With r2SCAN+rVV10, we obtain for KBiHf2O6 (space group R3) a V/N of 13.9 Å^3/atom.